DFT results

Compound, Space group, Method, Magnetic moment [μB per formula unit]
Mg4ON2, "R3m, no. 160", r2SCAN+rVV10, 0.00
Mg3Zn, P63/mmc, DFT (r2SCAN), 0.00